Calculated properties

## ZnNiSi$_2$O$_6$ [No. 15]
r2SCANh results
remark: the magnetic order is undecided
net spin moment: 0.00 Bohr magnetons per atom

## MgCdMnTe3 [P3m1]
HSE06 results
calculated band-gap energy: 2.48 eV

## akimotoite (MgSiO$_3$)
r2SCANh results
calculated band-gap energy: 8.16 eV
experiment: MgSiO3 (enstatite, Pbca): band gap 8.8 eV (300 K, normal-incidence specular reflectance)

## MgHfNi$_2$ [No. 225]
r²SCAN results
CIE L*: 69
a* (CIELAB colour): -1
CIELAB b*: -1
chroma C*: 1

## Pb$_2$As$_2$O$_5$ [No. 14]
HSE06 results
calculated minimum direct energy gap: 4.00 eV
calculated band gap including spin-orbit coupling: 3.71 eV
calculated smallest direct gap including spin–orbit coupling (SOC): 3.74 eV

## ZnAs [No. 2]
r²SCAN results
number of 3d electrons per zinc atom in filled states: 10
occupied Zn 3d band centre relative to E$_F$: -7.61 eV
number of 4s electrons per arsenic atom in filled states: 1.8
occupied As 4s band centre relative to E$_F$: -11.35 eV
number of 4p electrons per arsenic atom in filled states: 4.2
occupied As 4p band centre relative to E$_F$: -3.40 eV

## Cs$_2$NpV$_3$F$_{12}$ [No. 166]
r2SCAN+U results
net spin moment: 0.67 Bohr magnetons per atom

## SO$_2$Cl$_2$ [No. 43]
r2SCAN+rVV10 results
electron m* (∥ c): 1.2 m0
electron m* (∥ b): 1.9 m0
a-axis electron effective mass: 3.1 m0

## Y$_2$ZnGa$_3$ [No. 156]
r²SCAN results
ω$_p$: 4.14 eV
v$_F$,rms: 5.34 ×10⁵ m/s
ρλ: 16.3 ×10⁻¹⁶ Ω m²
minimum plasma energy ħω_p: 4.07 eV
maximum plasma frequency: 4.18 eV
resistivity–mean free path product along the best axis: 16.0 ×10⁻¹⁶ Ω m²

## Sc$_4$CN [No. 10]
r²SCAN results
mean Bader atomic volume of scandium: 16.3 Å^3
mean Bader atomic volume of carbon: 18.8 Å^3
mean Bader atomic volume of nitrogen: 15.4 Å^3

## Ba$_2$Al$_2$O$_5$ [No. 74], chromium-on-aluminum substitution (CrAl), crystallographic site 4e at (0, 0.25, 0.07), synthesis conditions most favoring the defect
r2SCAN with HSE06 band edges results
remark: The perfect crystal gains by a distortion that a defect or a carrier set off in another calculation, so it is probably unstable at 0 K, and these numbers are for the undistorted form
midgap formation energy: 0.65 eV

## Rb$_2$MgF$_2$I$_2$ [No. 139]
DD-r2SCANH results
calculated direct band gap: 6.049 eV